Simulation summary

r2SCAN+rVV10 gives Eu-151 Moessbauer spectrometry of Fr2RbEuCl6 [R-3m, rhombohedral] an isomeric shift of Eu referred to EuF3 of 1.0 mm/s.
r2SCAN gives Eu-151 Moessbauer spectrometry of CaEu2MoO6 [P21/c, monoclinic] an isomeric shift of Eu referred to EuF3 of -8.3 mm/s.
r2SCAN gives Eu-151 Moessbauer spectrometry of EuNi2Ga3 [Cmcm, orthorhombic] an isomeric shift of Eu referred to EuF3 of -8.8 mm/s, an eQV_zz(Eu) of -13.83 mm/s, an electric field gradient (EFG) V_zz at europium nuclei of -11.0 ×10²¹ V/m² and an asymmetry parameter η of the Eu EFG tensor of 0.40.
r2SCAN gives the 151Eu Mössbauer spectrum of Eu2Sn3O8 [C2/m] an isomeric shift of Eu referred to EuF3 of -10.0 mm/s, an eQV_zz(Eu) of -12.95 mm/s, an electric field gradient (EFG) V_zz at europium nuclei of -10.3 ×10²¹ V/m² and an asymmetry parameter η of the Eu EFG tensor of 0.17.